DFT results

r2SCAN-L gives ZnVF6 (space group R-3m) a mean atomic volume of 10.8 Å³/atom.
r²SCAN gives Ag₃Co₂ (space group R3̄m, rhombohedral) a mean atomic volume of 15.0 Å³/atom.
DFT-LDA gives La₃S₄Y (space group Cmmm, orthorhombic) a mean atomic volume of 23.0 Å³/atom.
N12 gives ordered In₀.₂₅Ga₀.₂₅Al₀.₅N (space group P4̄2m, tetragonal) a mean atomic volume of 11.6 Å³/atom.